| Formula | Space group | Theory | Result |
|---|---|---|---|
| orthorhombic Co2TlRb2F7 | Imm2 | r2SCAN+U | VB1–VB2 splitting in the spin channel of the VBM 0.00 eV |
| Ba3Hf2MoO9 | C2/m | r2SCAN+U | VB1–VB2 splitting in the spin channel of the VBM 0.01 eV |
| LiSm2FeO6 | R-3 | r2SCAN+U | VB1–VB2 splitting in the spin channel of the VBM 0.23 eV |
| hedenbergite (FeCaSi2O6) | - | r2SCAN+U | VB1–VB2 splitting in the spin channel of the VBM 0.14 eV |
| FeCm2SbO7 | Imma | r2SCAN+U | VB1–VB2 splitting in the spin channel of the VBM 0.27 eV |
| Li3Y2PuTe6 | C2/m | r2SCAN+rVV10 | VB1–VB2 splitting in the spin channel of the VBM 0.07 eV |
| monoclinic CrIn2Na3O6 | C2/m | r2SCAN+U | VB1–VB2 splitting in the spin channel of the VBM 0.08 eV |
| rhombohedral Rh3MnK3S8 | R-3m | r²SCAN | VB1–VB2 splitting in the spin channel of the VBM 0.00 eV |
| monoclinic NpTl2Br2Cl4 | C2/m | r2SCAN+rVV10 | VB1–VB2 splitting in the spin channel of the VBM 0.01 eV |
| monoclinic CoZnSi2O6 | C2/c | r2SCAN+U | VB1–VB2 splitting in the spin channel of the VBM 0.04 eV |
| Tl2HgPaI6 | R3 | r2SCAN+rVV10 | VB1–VB2 splitting in the spin channel of the VBM 1.04 eV; depth of the opposite-spin valence-band top below the VBM 1.04 eV |
| orthorhombic AgF3 | Pnma | r²SCAN | VB1–VB2 splitting in the spin channel of the VBM 0.00 eV |
| Na2MgNpS4 | P2/m | r²SCAN | VB1–VB2 splitting in the spin channel of the VBM 0.06 eV |
| rhombohedral PuPa3Cs2O12 | R-3m | r²SCAN | VB1–VB2 splitting in the spin channel of the VBM 0.00 eV |
| monoclinic Ga2CoNa2O6 | C2/m | r2SCAN+U | VB1–VB2 splitting in the spin channel of the VBM 0.12 eV |
| monoclinic MoCeBO6 | P2_1/c | r2SCAN+U | VB1–VB2 splitting in the spin channel of the VBM 0.00 eV; depth of the opposite-spin valence-band top below the VBM 2.55 eV |
| orthorhombic PuMgPb2O8 | Cmmm | r²SCAN | VB1–VB2 splitting in the spin channel of the VBM 0.57 eV |
| orthorhombic NiSO4 | Pnma | r2SCAN+U | VB1–VB2 splitting in the spin channel of the VBM 0.00 eV |
| monoclinic Sn2CeLiBr8 | P2/m | r2SCAN+U | VB1–VB2 splitting in the spin channel of the VBM 0.10 eV; depth of the opposite-spin valence-band top below the VBM 0.08 eV |
| monoclinic U2KCs2Si4O14 | P2/m | r2SCAN+U | VB1–VB2 splitting in the spin channel of the VBM 0.19 eV; depth of the opposite-spin valence-band top below the VBM 1.09 eV |
| monoclinic TcKBrCl6 | C2 | r2SCAN+rVV10 | VB1–VB2 splitting in the spin channel of the VBM 0.01 eV |
| RbFeSbF6 | P1 | r2SCAN+U | VB1–VB2 splitting in the spin channel of the VBM 1.55 eV; depth of the opposite-spin valence-band top below the VBM 1.37 eV |
| orthorhombic FeN2H4PO4 | Pccn | r²SCAN | VB1–VB2 splitting in the spin channel of the VBM 0.13 eV |
| triclinic CoCuTlCl6 | P1 | r2SCAN+U+rVV10 | VB1–VB2 splitting in the spin channel of the VBM 0.15 eV |